First-principles data

CaV4O8 in Cm / r2SCAN+U / elastic constant C11 58.3 GPa / elastic constant C12 31.0 GPa / elastic constant C13 71.3 GPa / elastic constant C22 261 GPa / elastic constant C23 75.1 GPa / elastic constant C33 170 GPa
PbTcI6 in C2/m / r2SCAN+rVV10 shifted to the HSE06 gap / theoretical absorption onset energy minus bandgap 0.14 eV / threshold energy for direct absorption of 10 per micrometer 1.81 eV / α at 589 nm (direct transitions only) 12 per μm / ideal solar cell efficiency for a 0.5 μm thick absorber with direct absorption only 26.7 %
Ti3TaRh in C2/m / r2SCAN / worst-axis ρ_0λ 24.2 ×10⁻¹⁶ Ω m²
LiB(OH)4 in Pbca / r2SCAN / electron effective mass along b 0.57 m_e / electron effective mass along [100] 0.57 m_e / electron effective mass along c 0.61 m_e